DFT results

[DFT-r2SCAN] CdAlAg10 (C2/m), -2.25% equibiaxial strain in (010): longest Cd–neighbour distance in the first coordination sphere = 3.042 Å, out-of-plane strain normal to (010) = 2.779 %